Simulation summary

crystal, theory, remark, result
W(100)/α-In₂Se₃ monolayer (octahedral In down), r²SCAN+rVV10, the sheet didn't stay whole, unrelaxed work of separation W_sep 5.323 J m-2; interfacial spacing 1.792 angstrom; contact work function 4.221 eV; VL shift on addition of the two-dimensional layer 0.613 eV
Cu(110)/α-In₂Se₃ monolayer (octahedral In down), r²SCAN+rVV10, -, unrelaxed work of separation W_sep 1.388 J m-2; interfacial spacing 2.183 angstrom; contact work function 4.472 eV; VL shift on addition of the two-dimensional layer -0.551 eV
ZrSiSe/GeS monolayer, r²SCAN+rVV10, -, unrelaxed work of separation W_sep 0.319 J m-2; interfacial spacing 3.163 angstrom; contact work function 4.877 eV; VL shift on addition of the two-dimensional layer -0.114 eV
monolayer MoSSe (S side down) on W(111), r²SCAN+rVV10, the sheet didn't stay whole, unrelaxed work of separation W_sep 2.581 J m-2; interfacial spacing 1.773 angstrom; contact work function 4.197 eV
Bi(0001)/WS₂ monolayer, r²SCAN+rVV10, -, unrelaxed work of separation W_sep 0.282 J m-2; interfacial spacing 3.306 angstrom; contact work function 4.219 eV; VL shift on addition of the two-dimensional layer -0.031 eV
monolayer antimonene on Ca2N, r²SCAN+rVV10, the sheet didn't stay whole, unrelaxed work of separation W_sep 1.75 J m-2; interfacial spacing 2.83 angstrom; contact work function 3.57 eV; VL shift on addition of the two-dimensional layer 0.153 eV
TiC(100)/PbI₂ monolayer, r²SCAN+rVV10, -, unrelaxed work of separation W_sep 0.278 J m-2; interfacial spacing 3.454 angstrom; contact work function 4.677 eV; VL shift on addition of the two-dimensional layer -0.214 eV
monolayer MoSSe (Se side down) on Sb(01-12), r²SCAN+rVV10, -, unrelaxed work of separation W_sep 0.354 J m-2; contact work function 4.303 eV; VL shift on addition of the two-dimensional layer 0.787 eV
ZrSiTe/WSi₂N₄ monolayer, r²SCAN+rVV10, -, unrelaxed work of separation W_sep 0.283 J m-2; interfacial spacing 3.56 angstrom; contact work function 4.86 eV; VL shift on addition of the two-dimensional layer -0.139 eV
RuO₂(110)/Bi₂Se₃ monolayer, r²SCAN+rVV10, -, unrelaxed work of separation W_sep 0.393 J m-2; interfacial spacing 2.192 angstrom; contact work function 5.472 eV; VL shift on addition of the two-dimensional layer -0.110 eV
Nb₂CS₂/HfS₂ monolayer, r²SCAN+rVV10, -, unrelaxed work of separation W_sep 0.273 J m-2; interfacial spacing 3.28 angstrom; contact work function 5.70 eV; VL shift on addition of the two-dimensional layer -0.0233 eV
monolayer InSe on Ru(0001), r²SCAN+rVV10, -, unrelaxed work of separation W_sep 1.207 J m-2; interfacial spacing 2.331 angstrom; contact work function 5.209 eV
NbC(100)/BiOBr monolayer, r²SCAN+rVV10, -, unrelaxed work of separation W_sep 0.462 J m-2; interfacial spacing 3.19 angstrom; contact work function 3.65 eV; VL shift on addition of the two-dimensional layer 0.637 eV
Cr(110)/MoS₂ monolayer, r²SCAN+rVV10, -, unrelaxed work of separation W_sep 2.051 J m-2; interfacial spacing 2.088 angstrom; contact work function 5.116 eV; VL shift on addition of the two-dimensional layer -0.184 eV
Ru(0001)/BiOBr monolayer, r²SCAN+rVV10, -, unrelaxed work of separation W_sep 0.610 J m-2; interfacial spacing 2.579 angstrom; contact work function 5.126 eV; VL shift on addition of the two-dimensional layer -0.795 eV
Ru(112̄0)/GaS monolayer, r²SCAN+rVV10, -, unrelaxed work of separation W_sep 1.650 J m-2; interfacial spacing 2.201 angstrom; contact work function 4.453 eV; VL shift on addition of the two-dimensional layer -0.018 eV
MoSi₂(110)/WSe₂ monolayer, r²SCAN+rVV10, -, unrelaxed work of separation W_sep 0.664 J m-2; interfacial spacing 2.90 angstrom; contact work function 4.16 eV; VL shift on addition of the two-dimensional layer -0.102 eV
W(111)/MoSe₂ monolayer, r²SCAN+rVV10, -, unrelaxed work of separation W_sep 1.977 J m-2; interfacial spacing 1.961 angstrom; contact work function 4.179 eV
Tl(0001)/GaTe monolayer, r²SCAN+rVV10, -, unrelaxed work of separation W_sep 0.387 J m-2; interfacial spacing 3.297 angstrom; contact work function 3.570 eV
Al(111)/α-In₂Se₃ monolayer (octahedral In down), r²SCAN+rVV10, -, unrelaxed work of separation W_sep 0.782 J m-2; interfacial spacing 2.58 angstrom; contact work function 4.08 eV
1T-TaS₂/PdS₂ monolayer, r²SCAN+rVV10, -, unrelaxed work of separation W_sep 0.280 J m-2; interfacial spacing 3.09 angstrom; contact work function 5.19 eV; VL shift on addition of the two-dimensional layer -0.0219 eV
RuO₂(110)/ZrS₃ monolayer, r²SCAN+rVV10, -, unrelaxed work of separation W_sep 0.350 J m-2; interfacial spacing 2.43 angstrom; contact work function 5.44 eV; VL shift on addition of the two-dimensional layer -0.0293 eV
monolayer Bi2Se3 on WSi2(110), r²SCAN+rVV10, the sheet didn't stay whole, unrelaxed work of separation W_sep 1.19 J m-2; interfacial spacing 2.52 angstrom; contact work function 4.32 eV
Mo(111)/BiOCl monolayer, r²SCAN+rVV10, -, unrelaxed work of separation W_sep 0.803 J m-2; interfacial spacing 2.333 angstrom; contact work function 4.078 eV; VL shift on addition of the two-dimensional layer 0.018 eV